Within rSCAN, LaAuSb (P6₃mc) is found to have a unit-cell volume (6 atoms) of 163.9 Å³.
C₁₄H₁₄Zr (Cc) was studied in r2SCAN+rVV10, where its unit-cell volume (116 atoms) equals 1080 Å³.
Within r2SCAN meta-GGA, Ga₂AlAsP₄ (Amm2) is found to have a unit-cell volume of 334.7 Å³ and a number of formula units Z of 2.
Within r2SCAN meta-GGA, Ca₂CoTaO₆ (P2₁/m) is found to have a unit-cell volume (Z = 2) of 231.8 Å³.
RuRhNiCu (Cmm2) was studied in PET-OMat-S (machine-learned potential), where its unit-cell volume equals 104.4 Å³ and its number of atoms in the cell equals 8.
Ga2AlPSb2 (P3m1) was studied in MS-PBEl, where its unit-cell volume equals 159.8 Å³ and its number of formula units Z equals 1.
SrV2O6 (C2/m) was studied in optB88-vdW, where its unit-cell volume (Z = 2) equals 237.1 Å³ and its volume per atom equals 13.17 Å³.
Within PET-OMat-S (machine-learned potential), FeCoB (Fmmm) is found to have a unit-cell volume of 211.8 Å³, a number of atoms in the cell of 24 and a volume per atom of 8.826 Å³.
Sc₂Hf₃Si₃ (P6₃/mcm) was studied in r2SCAN meta-GGA, where its unit-cell volume (Z = 2) equals 294.9 Å³.
Within r2SCAN meta-GGA, ZrVB₂ (Amm2) is found to have a unit-cell volume of 91.04 Å³ and a number of formula units Z of 2.
Within r2SCAN+rVV10, wurtz-kesterite Li₂ZnSnSe₄ is found to have a unit-cell volume (16 atoms) of 390.9 Å³ and a volume per atom of 24.43 Å³.
Within r2SCAN meta-GGA, CaTeO₄ (Pbcn) is found to have a unit-cell volume of 332.4 Å³ and a number of atoms in the cell of 24.